According to r2SCAN, of the electrons alone, at long wavelengths, K2Mo4O13 (#168) has a refractive index of 2.107 and a birefringence of 0.125.
At the optB86b-vdW level, Ac4P2H2TeS (#160) shows a cell volume per atom of 25.7 Å3/atom.